First-principles data

Hf₂TcRu (Fm3̄m, cubic) was studied in r²SCAN, where its hull distance equals 0.0 meV atom⁻¹, its cohesion energy equals 7.02 eV per atom, its N(E_F) equals 0.54 per eV per atom, its bare electronic specific heat coefficient γ equals 5.08 mJ/(mol K²), its mass density equals 13.62 g/cc and its SOC-corrected formation energy equals -0.711 eV per atom.
Ti₃Fe₈In (R3m, rhombohedral) was studied in r²SCAN, where its hull distance equals 9 meV atom⁻¹, its cohesion energy equals 4.64 eV per atom, its N(E_F) equals 0.50 per eV per atom, its bare electronic specific heat coefficient γ equals 14.3 mJ/(mol K²) and its mass density equals 7.19 g/cc.
Nb2CuSb3 (P-4m2) was studied in r²SCAN, where its hull distance equals 60 meV atom⁻¹, its cohesion energy equals 4.28 eV per atom, its N(E_F) equals 0.55 per eV per atom, its bare electronic specific heat coefficient γ equals 7.74 mJ/(mol K²), its mass density equals 8.58 g/cc and its SOC-corrected formation energy equals -0.217 eV per atom.
Within r²SCAN, BaPt₂Cu (R3m, rhombohedral) is found to have a hull distance of 101 meV atom⁻¹, a cohesion energy of 4.88 eV per atom, a N(E_F) of 0.72 per eV per atom, a bare electronic specific heat coefficient γ of 6.76 mJ/(mol K²), a mass density of 10.49 g/cc and a SOC-corrected formation energy of -0.539 eV per atom.
Sc4Mg3Zr (P4/mmm) was studied in r²SCAN, where its hull distance equals 16 meV atom⁻¹, its cohesion energy equals 3.39 eV per atom, its N(E_F) equals 0.85 per eV per atom, its bare electronic specific heat coefficient γ equals 16.08 mJ/(mol K²) and its mass density equals 3.02 g/cc.
Within r²SCAN, Ba6AgIn (I4/mmm) is found to have a hull distance of 20 meV atom⁻¹, a cohesion energy of 2.41 eV per atom, a N(E_F) of 0.41 per eV per atom, a bare electronic specific heat coefficient γ of 7.84 mJ/(mol K²) and a mass density of 4.19 g/cc.
Within r²SCAN, Zr3Ru2Ag (P4/mmm) is found to have a hull distance of 61 meV atom⁻¹, a cohesion energy of 5.88 eV per atom, a N(E_F) of 0.57 per eV per atom, a bare electronic specific heat coefficient γ of 8.04 mJ/(mol K²) and a mass density of 8.84 g/cc.
Cu3Cr4Te8 (Imm2) was studied in r²SCAN, where its hull distance equals 12 meV atom⁻¹, its cohesion energy equals 3.28 eV per atom, its N(E_F) equals 0.22 per eV per atom, its bare electronic specific heat coefficient γ equals 7.8 mJ/(mol K²), its mass density equals 6.46 g/cc and its SOC-corrected formation energy equals -0.355 eV per atom.
SrMgPd₅P₂ (P4/mmm, tetragonal) was studied in r²SCAN, where its hull distance equals 0.0 meV atom⁻¹, its cohesion energy equals 4.23 eV per atom, its N(E_F) equals 0.26 per eV per atom, its bare electronic specific heat coefficient γ equals 5.58 mJ/(mol K²) and its mass density equals 7.98 g/cc.
Within r²SCAN, LaPd₄In₆ (P6̄m2, hexagonal) is found to have a hull distance of 18 meV atom⁻¹, a cohesion energy of 3.79 eV per atom, a N(E_F) of 0.37 per eV per atom, a bare electronic specific heat coefficient γ of 9.6 mJ/(mol K²) and a mass density of 9.04 g/cc.
V₆Zn (R3̄, rhombohedral) was studied in r²SCAN, where its hull distance equals 6 meV atom⁻¹, its cohesion energy equals 4.24 eV per atom, its N(E_F) equals 1.00 per eV per atom, its bare electronic specific heat coefficient γ equals 16.59 mJ/(mol K²) and its mass density equals 6.52 g/cc.
LaCoIn (Pnma, orthorhombic) was studied in r²SCAN, where its hull distance equals 207 meV atom⁻¹, its cohesion energy equals 3.92 eV per atom, its N(E_F) equals 0.40 per eV per atom, its bare electronic specific heat coefficient γ equals 2.79 mJ/(mol K²) and its mass density equals 7.49 g/cc.